Computed values

According to MACE-MPA-0 (machine-learned potential), tantalum telluride (Ta5Te4) [I4/m] has a unit cell volume (Z = 2) of 395.3 Å³ and a volume per atom of 21.96 Å³. At the r2SCAN meta-GGA level, SnMo6Se8 Chevrel phase shows a unit cell volume (hexagonal axes, 45 atoms) of 958.5 Å³. At the MACE-MPA-0 (machine-learned potential) level, ordered Sn0.3Si0.7 [R3m] shows a unit cell volume (hexagonal axes, 30 atoms) of 739.5 Å³. At the r²SCAN+rVV10 level, C22Br14 [C2/m] shows a unit cell volume (72 atoms) of 1417 Å³. According to r2SCAN meta-GGA, TiVMn2 intermetallic [Fm-3m] has a unit cell volume of 208.8 Å³ and a number of formula units Z of 4. At the r2SCAN meta-GGA level, TaPd3 intermetallic [Pmmn] shows a unit cell volume (8 atoms) of 122.3 Å³. At the r2SCAN meta-GGA level, PbGe2O6 [P321] shows a unit cell volume of 287.6 Å³ and a number of formula units Z of 3. According to DFT-LDA, indium bromide (InBr2) [C2/m] has a unit cell volume (12 atoms) of 390.7 Å³ and a volume per atom of 32.56 Å³.